Simulation summary

[r²SCAN+rVV10] rhombohedral gallium germanium telluride (GaGeTe) (#166): cell volume V (hexagonal axes, Z = 6) = 498.2 Å³, volume per atom = 27.68 Å³
[r2SCAN] cubic MgRu₂Si (#225): volume of the unit cell = 210.6 Å³, number of formula units Z = 4
[r2SCAN] orthorhombic Ti₂Os₃Si (#65): cell volume = 166.9 Å³, number of atoms in the cell = 12
[PBEsol] hexagonal BaTaS₃ (#194): volume of the unit cell (10 atoms) = 224.4 Å³
[SCAN] MgO2 (Pa-3): unit cell volume (12 atoms) = 111.5 Å³, volume per atom = 9.294 Å³
[PET-OMat-S (machine-learned potential)] tetragonal HfLu₂Au (#123): cell volume (Z = 1) = 94.52 Å³, volume per atom = 23.63 Å³
[r2SCAN] tetragonal Ti₂PtGa (#139): cell volume (8 atoms) = 124.7 Å³
[EAM (force field)] AuAg3 (I4/mmm): unit cell volume = 134.5 Å³, number of formula units Z = 2, volume per atom = 16.81 Å³
[HSE06] tetragonal Rh₂NiPtGe₂ (#115): volume of the conventional unit cell (Z = 1) = 89.98 Å³
[LDA] WSeTe (R3m): cell volume (hexagonal axes, 9 atoms) = 197.7 Å³
[MACE-MPA-0 (machine-learned potential)] orthorhombic Cs₄CuAg₃O₄ (#42): conventional cell volume (Z = 4) = 1327 Å³, volume per atom = 27.64 Å³
[r²SCAN+rVV10] tetragonal RbBr₂ (#139): volume of the unit cell = 457.2 Å³, number of atoms in the cell = 12
[r²SCAN+rVV10] monoclinic KTl₄O₂I (#11): unit-cell volume (16 atoms) = 423.4 Å³
[r2SCAN] tetragonal KRh₂Sb₂ (#139): volume of the conventional unit cell (10 atoms) = 252.3 Å³
[PBE] orthorhombic TaNb₂P₃ (#71): conventional cell volume (12 atoms) = 196.0 Å³
[HSE06] rhombohedral ordered PbZnS₁.₅Te₀.₅ (#160): unit cell volume (hexagonal axes, 24 atoms) = 679.0 Å³
[PBE] NdNiSn (Pnma): volume of the conventional unit cell = 262.9 Å³, number of atoms in the cell = 12
[HSE06] tetragonal Zn₂SnPbSb₄ (#82): unit cell volume = 518.4 Å³, number of atoms in the cell = 16
[PBE] hexagonal NiAuIn (#194): cell volume V = 103.3 Å³, number of formula units Z = 2
[PBE] rhombohedral ordered CdSe₀.₅Te₀.₅ (#166): cell volume (hexagonal axes, 12 atoms) = 314.2 Å³
[r²SCAN+D3(BJ)] monoclinic AsTe₂ (#12): volume of the unit cell (Z = 4) = 351.3 Å³, volume per atom = 29.28 Å³
[r2SCAN] tetragonal Zr₄NiGe (#124): unit cell volume = 232.2 Å³, number of formula units Z = 2
[SevenNet-0 (machine-learned potential)] AuInTe4 (C2/m): unit cell volume (12 atoms) = 361.0 Å³
[PBEsol] HfTiW2O8 (P1): unit-cell volume = 124.6 Å³, number of formula units Z = 1, volume per atom = 10.38 Å³